Crystal, Symmetry, System, Method, Net magnetic moment [μB/atom]
Fe2Co4CGe2, -, "(101) thin film, parent-cubic {111} orientation, thickness of about 12 Å, with replacement of the outermost cobalt by rhodium", DFT (r2SCAN), 0.83
orthorhombic GdNiC2, Amm2, -, DFT (r2SCAN), 0.00
CaIr2O6, P-31m, on the lattice of BaIr2O6, DFT (r2SCAN), 0.44
monoclinic MgFeW2N4, P2_1/m, -, DFT (r2SCAN), 0.49